Calculated properties

| compound | space group | theory | energy of formation [eV/atom] |
|---|---|---|---|
| Ti2FeCo3 | R-3m | r²SCAN | -0.24 |